Simulation summary

At the PBEsol level, BaSiSb2 (P3m1) (cell parameters taken from EuSiSb2) shows a density of states within about 0.2 eV of the Fermi energy of 0.834 states/eV per atom and a mean carrier speed at the Fermi energy of 3.312 10⁵ m/s.
At the r²SCAN+rVV10 level, ScInTeSe (R3m) shows a density ρ of 5.51 g/cm^3, an energy above the lowest-energy combination of other phases of 73 meV atom⁻¹, a cohesive energy of the solid of 4.18 eV per atom and a density of states at the Fermi level of 0.03 per eV per atom.
According to PBE+D3, zinc-blende AlP (F-43m) (+0.5% biaxial strain in the (001) plane) has a directionally averaged hole effective mass (harmonic mean) of 0.350 mₑ, a strain energy per atom of 0.399 meV atom⁻¹ and a half-trace of the in-plane stress tensor (compression negative) of 0.623 GPa.
According to r²SCAN+rVV10, Zr3O4TeS (P4mm) has a V/N of 14.8 Å^3/atom.
At the r²SCAN+rVV10 level, the cesium rhenium chloride Cs2ReCl6 (Fm-3m) shows a magnetic moment of 0.00 μ_B/atom.
According to WC, Mo2PtCu (P4mm) has a density of states within about 0.2 eV of the Fermi energy of 0.749 states/eV per atom and a mean carrier speed at the Fermi energy of 2.760 10⁵ m/s.
According to r2SCAN, the yttrium indium selenide YInSe2 (P6_3/mmc) has a magnetic moment of 0.00 μ_B/atom.
According to r2SCAN, intermetallic LuNi2Ga2 (I4/mmm) has a ΔHf of -0.55 eV per atom.
According to HSEsol, the silver palladium bromide Ag2PdBr6 (R-3) has a calculated smallest direct gap of 1.48 eV, a density ρ of 5.55 g/cm^3 and an energy above the lowest-energy combination of other phases of -12 meV atom⁻¹.
According to PBEsol, PbAs2O6 (P-31m) (remark: without LO-TO splitting) has a top zone-centre optical mode of 713 1/cm.
According to r²SCAN+U, CoZrAs2O6 (I-42d) has a density ρ of 4.02 g/cm^3 and an energy above the lowest-energy combination of other phases of 62 meV atom⁻¹.
According to PBE+D3(BJ), a 2D sheet of ordered In0.5Ga0.5Se (P3m1) (3-layer-thick film) has a cleavage energy Ecl of 0.31 J/m².